Computed values

When GaCr4 [No. 87] is calculated with PET-OMat-S (machine-learned potential), the compression modulus is 196 GPa. We ran DFT-r2SCAN on SiO2 [No. 64] and found that its hull distance is 20 meV atom⁻¹, its cohesive energy is 6.45 eV atom⁻¹ and its density is 1.94 g/cc. When SiO2 (phase not stated) is measured, the cohesive energy is 6.24 eV per atom (atomization enthalpy at 298 K, from measured heats, thermochemical cycle) and the density is 2.65 g/cm³ (crystalline).